[PBE] vanadium copper silicide V₂CuSi₄ (Cmcm, no. 63): volume of the unit cell = 362.9 Å³, number of formula units Z = 4, volume per atom = 12.96 Å³
[PBEsol] Li₂CrOCl₅ (Cm, no. 8): volume of the unit cell (Z = 2) = 392.7 Å³
[PBE] InGaN2 (P-4m2): cell volume = 55.18 Å³, number of atoms in the cell = 4
[PBEsol] LaAlO3 (Imma): volume of the unit cell = 215.8 Å³, number of formula units Z = 4
[r2SCAN] β-barium tetraborate: cell volume V = 426.7 Å³, number of formula units Z = 4
[PET-OMAD-S (machine-learned potential)] Ga₄AsN₃ (P4̄3m, no. 215): cell volume = 110.7 Å³, number of formula units Z = 1
[r2SCAN-L] MgYZn₂Ga intermetallic (I4̄m2, no. 119): unit cell volume (10 atoms) = 191.2 Å³
[PBEsol] mercuric sulfide (HgS) (P3m1, no. 156): unit cell volume (40 atoms) = 1021 Å³
[r2SCAN-L] Li2IrSb (F-43m): volume of the conventional unit cell (Z = 4) = 243.1 Å³
[r2SCAN] zinc aluminum sulfide (ZnAl₂S₄) (P4̄2m, no. 111): unit-cell volume (7 atoms) = 143.6 Å³, volume per atom = 20.51 Å³
[PBE+U] bismuth cobalt fluoride BiCo₃F₁₂ (Im3̄m, no. 229): unit cell volume = 526.4 Å³, number of formula units Z = 2
[GFN1-xTB (tight binding)] Si6GeC5 (Cm): unit cell volume (24 atoms) = 312.7 Å³
[PBE] K3Sb (P63/mmc): volume of the conventional unit cell = 350.3 Å³, number of atoms in the cell = 8, volume per atom = 43.79 Å³
[r2SCAN+rVV10] silver tantalum selenide AgTaSe₃ (Pnma, no. 62): unit cell volume (Z = 4) = 492.0 Å³
[bond-order (force field)] cadmium zinc telluride CdZn₄Te₅ (I4̄m2, no. 119): unit cell volume (20 atoms) = 571.9 Å³
[rSCAN] elemental antimony (Sb) (Im3̄m, no. 229): cell volume (2 atoms) = 53.76 Å³